{"compound": "rhombohedral Al2Cu4Ni", "space_group": "R-3m, #166", "method": "WC", "near-Fermi-level density of states (DOS, window half-width ≈ 0.2 eV) [states/eV per atom]": 0.369}
{"compound": "tetragonal Ga4La9", "space_group": "I4/m, #87", "system": "(101) surface, 9.3 Å film", "method": "DFT (PBEsol)", "near-Fermi-level density of states (DOS, window half-width ≈ 0.2 eV) [states/eV per atom]": 1.190}
{"compound": "monoclinic NbV2C2", "space_group": "C2/c, #15", "method": "HISS", "near-Fermi-level density of states (DOS, window half-width ≈ 0.2 eV) [states/eV per atom]": 0.296}
{"compound": "tetragonal RhIrBaC2", "space_group": "I-4m2, #119", "system": "on the lattice of BaIrRhB2", "method": "DFT (PBEsol)", "near-Fermi-level density of states (DOS, window half-width ≈ 0.2 eV) [states/eV per atom]": 0.334, "Drude ħω_p (rms average over x, y and z) [eV]": 2.427, "Drude ħω_p (ab-plane component) [eV]": 2.262, "c-axis Drude plasma frequency [eV]": 2.728, "direction-averaged ρλ [10⁻¹⁶ Ω m²]": 28.24, "(ρλ)_ab [10⁻¹⁶ Ω m²]": 29.52}